crystal	space group	functional	cell volume [Å³]	number of formula units Z
Sr3In2P4	Pnnm	r²SCAN	487.3	2